crystal	symmetry	system	theory	remark	result	experiment
Pu3TlRb3Se8	R-3m	-	r²SCAN+rVV10	-	magnetization M 0.92 Bohr magnetons per atom	-
perovskite sodium magnesium hydride	-	conduction-band electrons	r²SCAN+SOC	-	S at carrier concentration 1e+18 cm⁻³ and T = 900 K -662 μV K⁻¹; S at carrier concentration 1e+19 cm⁻³ and T = 900 K -465 μV K⁻¹; S at carrier concentration 1e+20 cm⁻³ and T = 900 K -280 μV K⁻¹; S at carrier concentration 1e+21 cm⁻³ and T = 900 K -150 μV K⁻¹	-
Co3Fe2Si	Cmmm	-	r2SCAN	-	V/N 11.2 A^3/atom	-
hexagonal Sb2Te	P-3m1	+1.6% axial strain along [1-100] at fixed cross-section	LDA	-	DOS within ~0.2 eV of EF 0.084 states/eV per atom; strain energy Es 2.109 meV atom⁻¹; uniaxial normal stress (compression negative) 1.411 GPa	-
ferroelectric orthorhombic hafnia	-	pair made of an aluminum atom occupying a hafnium lattice site and a lanthanum atom occupying a hafnium lattice site	HSE06	-	net spin moment at charge -2 0 μB	-
Ni2La3Ge4	C2/m	-	r2SCAN	-	C46 4.1 GPa	-
SrTa2O6 (strontium metatantalate)	P-31m	-	HSE06	-	theoretical VBM–CBM gap 6.10 eV	SrTa2O6 (phase not stated): band gap 4.4 eV (powder)
Cu2NiCo	R3m	-	r2SCAN	-	bulk elastic modulus 187 GPa	-
InZn4Ag3Sr2	P-4m2	-	r2SCAN	-	product of resistivity and electron mean free path along the least favourable axis 21.6 ×10⁻¹⁶ Ω m²	-
AuCoLa2C	P4/mmm	-	r2SCAN	-	size of the Co NMR quadrupolar coupling CQ 73.6 MHz; highest Co NQR frequency 15.8 MHz; electric field gradient (EFG) Vzz at carbon nuclei -3.05 ×10²¹ V/m²; (Vxx − Vyy)/Vzz at the C site 0.00	-
Ir9CrSc2	P4/mmm	-	PBEsol+DMFT	-	largest persistent d-electron local moment in the paramagnet 0.589 μB; maximum instantaneous local moment of a d shell 2.157 μB; mass enhancement factor 1.104	-
Al3GaZn2	P6_3/mmc	-	r2SCAN	-	formation enthalpy 0.05 eV per atom	-
Co2MnHf	Fm-3m	-	r2SCAN	-	on-site magnetic moment m_Hf -0.32 μB; on-site magnetic moment m_Mn 3.49 μB; on-site magnetic moment m_Co 1.28 μB	-
Ho3DyRb4Se8	R-3m	-	r²SCAN+rVV10	-	m*_DOS (electrons) 1.3 m_e; Nc at 300 K 3.7e+19 per cm³; E_CB2 − E_CB1 0.00 eV; mh* 0.69 m_e; hole density-of-states effective mass 1.4 m_e; valence-band effective DOS at 300 K 4.2e+19 per cm³	-
IrRhCaSi2	I-4m2	-	r2SCAN	-	electric field gradient (EFG) Vzz at silicon nuclei 0.95 ×10²¹ V/m²; (Vxx − Vyy)/Vzz at the Si site 0.88	-
Al2Cr3NbC2	P3m1	-	HSEsol+SOC	-	V/N 11.4 A^3/atom	-
BaCa3Os6Si6	P4mm	-	r2SCAN	-	magnetization M 0.00 Bohr magnetons per atom	-
Fe0.75Y0.25Pd3	Pm-3m	chemically disordered alloy	r2SCAN	-	mixing enthalpy ΔH_mix 29.5 meV atom⁻¹; regular-solution interaction parameter 0.630 eV per shared site; total spin moment per atom 0.83 Bohr magnetons per atom; ρ_calc 10.54 g cm⁻³; V/V_Vegard − 1 0.3 %	-
Ba3TeO6 (barium orthotellurate)	R-3	at 300 kelvin	r2SCAN	-	frequency ω at which the normalized cumulative κL reaches 50% 36 cm-1; frequency ω at which the normalized cumulative κL reaches 90% 94 cm-1	-
orthorhombic CuGeO3	Pmma	P substituting for O (3-fold site), 1 in 24	r²SCAN+D3(BJ)-ATM	not the ground state; doubtful: it includes the strain energy of another functional's geometry	energy of substitution 4.48 eV	-
Zr5Rh2In4	Pbam	-	r2SCAN	-	product of resistivity and electron mean free path along the least favourable axis 176 ×10⁻¹⁶ Ω m²	-
C22H20N6O10Zn	P-1	-	r²SCAN+rVV10 shifted to the HSE06 gap	-	n(589 nm) at 49° from the a axis 1.50; refractive index at 589 nm in a direction 44° from the b axis 1.95; n(589 nm) at 47° from the a axis 2.21	-
IrMnSrAs2	I-4m2	-	r2SCAN	-	average QTAIM charge of Sr 1.43 e; average QTAIM charge of Mn 0.85 e; average QTAIM charge of Ir -0.77 e; average QTAIM charge of As -0.76 e	-
Cs3Cu2MnCl8	P21/m	-	r²SCAN+U+rVV10	-	theoretical VBM–CBM gap 0.00 eV	-
CoFeV6	Pm-3	-	r2SCAN	-	real permittivity ε′ at 633 nm -12; imaginary dielectric function ε2(633 nm) 40	-
BaCu2GeSeS3	P1	holes	HSE06+SOC	-	S at carrier concentration 1e+18 cm⁻³ and T = 600 K 526 μV K⁻¹; S at carrier concentration 1e+19 cm⁻³ and T = 600 K 330 μV K⁻¹; S at carrier concentration 1e+20 cm⁻³ and T = 600 K 149 μV K⁻¹; S at carrier concentration 1e+21 cm⁻³ and T = 600 K 41 μV K⁻¹	-
Ti5Ge2Sb	I4/mcm	-	HSE06	-	DOS within ~0.4 eV of EF 0.695 states/eV per atom	-
C6H2O2N4Se9S2(11-1)	C2	-	r²SCAN+rVV10	perhaps lowered by a distortion	surface formation energy 0.16 J/m2	-
ErLa3O6(21-31)	R-3	-	r2SCAN	-	surface formation energy 1.05 J/m2	-
Bi2Sr4Sb	I-42d	-	r²SCAN+rVV10	-	DOS at the Fermi level 0.79 per eV per atom	-
a-TaO2.14N0.24 gate dielectric on monolayer WSe2	-	-	r²SCAN with hybrid band edges	a learned potential made the glass; this method failed its lab check	ΔEc (insulator minus the semiconductor) 0.10 eV; ΔEv (barrier for holes from the semiconductor into the insulator) 2.92 eV	-
Nb5Si3 (pentaniobium trisilicide)	I4/mcm	-	r²SCAN-L	-	formation enthalpy -0.66 eV per atom	formation enthalpy -451.87 kJ/mol (298 K)